Computed values

tetragonal Zr$_{2}$GaSb$_{3}$ in No. 115
functional: PBEsol
unit cell volume: 131.3 Å³
number of atoms in the cell: 6

trigonal sulfur in No. 154
functional: r2SCAN+D3(BJ)
unit-cell volume: 74.94 Å³
number of atoms in the cell: 3

hexagonal BaSrNi$_{2}$O$_{6}$ in No. 187
functional: r2SCAN
volume of the unit cell: 125.9 Å³
number of formula units Z: 1
volume per atom: 12.59 Å³

orthorhombic YbNi$_{4}$Si in No. 65
functional: PBEsol
conventional cell volume (Z = 2): 156.0 Å³

monoclinic InGa$_{3}$Al$_{2}$N$_{6}$ in No. 6
functional: SevenNet-l3i5 (machine-learned potential)
unit-cell volume (Z = 1): 144.4 Å³

monoclinic SrB$_{6}$O$_{4}$N$_{4}$ in No. 15
functional: HSE06
cell volume V: 647.4 Å³
number of formula units Z: 4
volume per atom: 10.79 Å³

defect chalcopyrite zinc gallium selenide
functional: r2SCAN0
cell volume V: 336.0 Å³
number of formula units Z: 2
volume per atom: 24.00 Å³

rhombohedral Li$_{2}$MgZnN$_{2}$ in No. 160
functional: LDA
unit cell volume (hexagonal axes): 172.3 Å³
number of formula units Z: 3

hexagonal Li2MnC in P6/mmm
functional: r2SCAN
unit-cell volume (4 atoms): 49.60 Å³
volume per atom: 12.40 Å³

2H-tungsten diselenide in No. 194
functional: rev-vdW-DF2
volume of the conventional unit cell: 123.4 Å³
number of formula units Z: 2

monoclinic CuMg$_{2}$O$_{3}$ in No. 15
functional: r2SCAN
cell volume V (24 atoms): 226.8 Å³

tetragonal Ba$_{2}$Zn in No. 139
functional: optB86b-vdW
volume of the conventional unit cell (Z = 2): 245.7 Å³
volume per atom: 40.95 Å³